First-principles data

Task: estimate the r²SCAN+rVV10 result for RbNaNpCl5 in C2/c.
Answer: saturation magnetization 0.18 T

Task: estimate the r²SCAN result for CrCo2Zn in P4/mmm.
Answer: unscreened plasma energy of the conduction electrons 4.34 eV, lowest plasmon excitation energy 13.68 eV, solar absorptance α_s (opaque) 41 %, luminous transmittance of a 10 nm thick film 14 % and ⟨ε_2^inter⟩ (800–2500 nm) 29